Task: estimate the EAM (force field) result for NiCo3 [P4/nmm, no. 129].
Answer: unit cell volume (Z = 2) 88.78 Å³ and volume per atom 11.10 Å³

Q: What does r2SCAN+D3(BJ) give for ThTe3 (thorium tritelluride) [P2_1/m, no. 11]?
A: The unit cell volume (8 atoms) is 286.6 Å³.

Q: What does r2SCAN+D3(BJ) give for Ba2LuO3Br [P4/nmm]?
A: The unit cell volume is 285.7 Å³ and the number of atoms in the cell is 14.

Task: estimate the r²SCAN result for FeSn2Ge [Cmcm, no. 63].
Answer: unit cell volume 342.9 Å³, number of formula units Z 4 and volume per atom 21.43 Å³

Q: What does r²SCAN give for InSiGe2C3N [Pm]?
A: The unit cell volume (8 atoms) is 98.19 Å³.

Q: What does HSEsol give for Hf15VO32 [Cm, no. 8]?
A: The unit cell volume (96 atoms) is 923.5 Å³.

Task: estimate the GFN1-xTB (tight binding) result for hexagonal close-packed silver.
Answer: unit cell volume 37.83 Å³ and number of atoms in the cell 2

Task: estimate the r²SCAN result for Mn2CoSn3 [Cmmm, no. 65].
Answer: unit cell volume 233.0 Å³, number of formula units Z 2 and volume per atom 19.42 Å³

Q: What does GGA-PBEsol give for SrZn3Al4 [P4/mmm, no. 123]?
A: The unit cell volume (8 atoms) is 151.1 Å³.

Q: What does PET-OMat-S (machine-learned potential) give for La4N2S3 [Pnnm]?
A: The unit cell volume is 432.7 Å³ and the number of atoms in the cell is 18.

Q: What does SCAN+rVV10 give for ZrNbIr10 [C2/m, no. 12]?
A: The unit cell volume (24 atoms) is 343.5 Å³.

Task: estimate the LAK result for body-centered cubic gold.
Answer: unit cell volume 38.75 Å³ and number of atoms in the cell 2

Q: What does GGA-PBEsol give for W5Ge3 [P6_3/mcm, no. 193]?
A: The unit cell volume (Z = 2) is 241.6 Å³ and the volume per atom is 15.10 Å³.

Task: estimate the MACE-MPA-0 (machine-learned potential) result for SmNi4Sn2 [I4/mcm, no. 140].
Answer: unit cell volume 467.7 Å³, number of atoms in the cell 28 and volume per atom 16.70 Å³

Task: estimate the EAM (force field) result for TiTaW4 [Cmmm, no. 65].
Answer: unit cell volume (12 atoms) 196.5 Å³

Task: estimate the r²SCAN result for CoCuGa3 [P4mm].
Answer: unit cell volume 69.40 Å³, number of formula units Z 1 and volume per atom 13.88 Å³

Task: estimate the r2SCAN+rVV10 result for Al(SeH)Se [Pma2].
Answer: unit cell volume (Z = 2) 172.6 Å³

Task: estimate the PET-OMat-S (machine-learned potential) result for Hf6ZnAg5 [Cmm2, no. 35].
Answer: unit cell volume 466.7 Å³ and number of formula units Z 2

Q: What does MACE-MPA-0 (machine-learned potential) give for Ba3LaBi2 [Immm, no. 71]?
A: The unit cell volume (Z = 2) is 509.9 Å³.

Task: estimate the PBEsol+D3(BJ) result for C3Ge2Si [P3m1].
Answer: unit cell volume (Z = 1) 68.05 Å³ and volume per atom 11.34 Å³

Task: estimate the r²SCAN result for NaCl-type holmium monoxide.
Answer: unit cell volume (Z = 4) 107.7 Å³

Q: What does DFT-LDA give for CaCO3 (calcium carbonate) [Imm2, no. 44]?
A: The unit cell volume is 111.2 Å³, the number of atoms in the cell is 10 and the volume per atom is 11.12 Å³.

Q: What does optB88-vdW give for Bi2TeSe [P3m1, no. 156]?
A: The unit cell volume is 410.9 Å³ and the number of atoms in the cell is 12.

Q: What does MACE-MPA-0 (machine-learned potential) give for Mg2Co3Pd3C2 [P-4m2]?
A: The unit cell volume (10 atoms) is 123.1 Å³ and the volume per atom is 12.31 Å³.